Simulation summary

HSE06 hybrid DFT run on Mg2Zn2STe3 (Pmm2) (remark: doubtful: it includes the strain energy of another functional's geometry) finished: energy relative to the composition-weighted average of Mg₄STe₃ and Zn₄STe₃ in their Pmm2 forms = 14.44 meV per atom
r2SCAN+SOC run on triclinic K₇Cu₃O₈ (P-1, triclinic) finished: VB spin splitting = 0.00 meV, valence-band spin-splitting constant = 0.00 eV Å, SOC-induced conduction-band spin splitting = 0.00 meV, conduction-band spin-splitting coefficient α = 0.00 eV Å